DFT results

The Ir(Zr) defect in tetragonal zirconia (ZrO2) (space group P42/nmc, tetragonal) was studied in hybrid DFT (HSE06), where its transition level above valence band (0/-1) equals 3.24 eV, its transition level below conduction band (0/-1) equals 2.48 eV, its transition level above valence band (-1/-3) equals 3.69 eV and its transition level below conduction band (-1/-3) equals 2.03 eV.

Within r²SCAN with HSE06 band edges, Mo on V's site in Ba2VN3 (space group Cmce) (remark: further charges may be stable) is found to have a transition level above valence band (+1/0) of 2.28 eV and a transition level below conduction band (+1/0) of 0.12 eV.

Within DD-RSH-CAM, the Y(i) defect in cubic Y2MgSe4 (yttrium magnesium selenide) (space group Fd-3m, cubic) (remark: further charges may be stable) is found to have a transition level above valence band (+3/+2) of 2.04 eV, a transition level below conduction band (+3/+2) of 0.62 eV, a transition level above valence band (+2/+1) of 2.42 eV, a transition level below conduction band (+2/+1) of 0.24 eV, a transition level above valence band (+1/0) of 2.63 eV and a transition level below conduction band (+1/0) of 0.04 eV.

Within hybrid DFT (HSE06), a nearest-neighbor Au(Si)–Li(i) pair in diamond cubic silicon (space group Fd-3m, cubic) is found to have a transition level above valence band (+1/0) of 0.26 eV, a transition level below conduction band (+1/0) of 0.88 eV, a transition level above valence band (0/-1) of 0.73 eV, a transition level below conduction band (0/-1) of 0.42 eV, a transition level above valence band (-1/-2) of 1.11 eV and a transition level below conduction band (-1/-2) of 0.03 eV.

Sr on Ag's site in La3AgSiS7 (space group P63) was studied in r²SCAN with HSE06 band edges, where its transition level above valence band (+1/0) equals 2.74 eV and its transition level below conduction band (+1/0) equals 0.06 eV.

V on Mo's site in BaMoO3(SeO3) (space group P21/c) was studied in r²SCAN with HSE06 band edges, where its transition level above valence band (+3/+1) equals 1.11 eV, its transition level below conduction band (+3/+1) equals 3.31 eV, its transition level above valence band (+1/-1) equals 1.82 eV and its transition level below conduction band (+1/-1) equals 2.60 eV.

Within hybrid DFT (HSE06), the N(O) defect in pucherite (bismuth vanadate) (site 8d at 0.15 0.31 0.04) is found to have a transition level above valence band (+3/+2) of 1.48 eV and a transition level below conduction band (+3/+2) of 2.25 eV.

Within hybrid DFT (HSE06), Al on Zn's site in AgZn3GaS5 (space group P1) (site 1a at 0.5 0.34 1.0) is found to have a transition level above valence band (+1/0) of 2.82 eV and a transition level below conduction band (+1/0) of 0.04 eV.

S on N's site in Ca(SCN)2 (space group C2/c) was studied in hybrid DFT (HSE06), where its transition level above valence band (+1/0) equals 2.29 eV, its transition level below conduction band (+1/0) equals 2.31 eV, its transition level above valence band (0/-1) equals 2.38 eV, its transition level below conduction band (0/-1) equals 2.22 eV, its transition level above valence band (-1/-2) equals 3.31 eV and its transition level below conduction band (-1/-2) equals 1.29 eV.

A nearest-neighbor C(Al)–N(O) pair in sapphire (alumina) was studied in hybrid DFT (HSE06) (remark: C_Al–N_O(+4) has rearranged away from the named sites), where its transition level above valence band (+4/0) equals 1.52 eV and its transition level below conduction band (+4/0) equals 6.59 eV.

The N(i) defect in tetragonal aluminum nitride (AlN) (space group P42/mnm, tetragonal) was studied in r²SCAN with HSE06 band edges, where its transition level above valence band (+2/+1) equals 0.37 eV, its transition level below conduction band (+2/+1) equals 4.84 eV, its transition level above valence band (+1/0) equals 1.68 eV, its transition level below conduction band (+1/0) equals 3.53 eV, its transition level above valence band (0/-1) equals 2.30 eV and its transition level below conduction band (0/-1) equals 2.90 eV.

Within r²SCAN with HSE06 band edges, interstitial O in Sr2Hf3O8 (space group C2/m) is found to have a transition level above valence band (+2/+1) of 0.56 eV, a transition level below conduction band (+2/+1) of 5.39 eV, a transition level above valence band (+1/0) of 0.91 eV, a transition level below conduction band (+1/0) of 5.04 eV, a transition level above valence band (0/-1) of 2.63 eV and a transition level below conduction band (0/-1) of 3.32 eV.